InSnSbSe (space group R3m) was studied in r2SCAN+rVV10, where its Cv (T = 50 K) equals 50.4 J/(mol K), its Cv (T = 100 K) equals 80.4 J/(mol K), its Cv (T = 200 K) equals 94.0 J/(mol K), its Cv (T = 298 K) equals 97.2 J/(mol K), its Cv (T = 600 K) equals 99.2 J/(mol K) and its Cv (T = 1000 K) equals 99.6 J/(mol K).

When BaO2 (I4/mmm) is measured, the heat capacity is 66.9 J/(mol K) (298 K). BaO2 (space group Pnma) was studied in DFT (r2SCAN), where its Cv (T = 50 K) equals 18.9 J/(mol K), its Cv (T = 100 K) equals 41.1 J/(mol K), its Cv (T = 200 K) equals 58.2 J/(mol K), its Cv (T = 298 K) equals 64.2 J/(mol K), its Cv (T = 600 K) equals 71.1 J/(mol K) and its Cv (T = 1000 K) equals 73.2 J/(mol K).